With PBEsol, we obtain for wurtzite ZnS (P63mc) (starting prototype: wurtzite) an energy relative to zinc blende of 2.76 meV atom⁻¹. With PET-OMAD-S (machine-learned potential), we obtain for hexagonal ScAgO2 (P63/mmc) (remark: without LO-TO splitting) a maximum zone-center phonon frequency (no LO-TO splitting) of 672 1/cm.